Calculated properties

Calculations on Zn6S2Te3Se (space group Cm) with HSE06 yield a conventional cell volume (24 atoms) of 597.7 Å³.